Computed values

[PBEsol+DMFT] Cr₂TiTe₂Se₂ (Cm, No. 8), 1/1 superlattice: largest lasting moment of a d shell in the paramagnet = 3.857 μB, largest instantaneous moment of a d shell = 4.007 μB